* Cs(110) grown on Cr2AlC(10-10): r2SCAN+rVV10 interface separation energy 0.840 J/m2, d_min (film–substrate) 3.10 Å, contact potential difference Φ(Cs) − Φ(Cr2AlC) -2.30 eV